At the r²SCAN+rVV10 level, RbPO3 (Cmcm) shows a net magnetic moment per formula unit of 0.00 μB.

According to r²SCAN+rVV10, orthorhombic indium aluminum telluride (InAlTe5) (Cmc2_1) has a net magnetic moment per formula unit of 0.00 μB.

According to r²SCAN, rhombohedral calcium cadmium oxide (CaCdO2) (R-3m) has a net magnetic moment per formula unit of 0.00 μB.

According to HSE, monoclinic tantalum chromium molybdenum carbide (TaCrMo4C4) (P2/m) (remark: another spin order may be lower) has a net magnetic moment per formula unit of 2.17 μB.